Computed values

Q: What does HSE06 give for monoclinic ordered In0.5Ga0.5S (space group No. 11)?
A: The theoretical E_gap is 1.55 eV.

Q: What does HSE06 give for hexagonal TbPtP (space group No. 187) (remark: 4f levels left out)?
A: The theoretical E_gap is 0.00 eV.

Q: What does r²SCAN give for trigonal ordered In0.25Al0.75N (space group No. 156) (+2% uniaxial strain parallel to [0001])?
A: The theoretical E_gap is 1.62 eV.

Task: estimate the r²SCAN+rVV10 result for C22H23ClN2O3 (space group P1).
Answer: theoretical E_gap 3.12 eV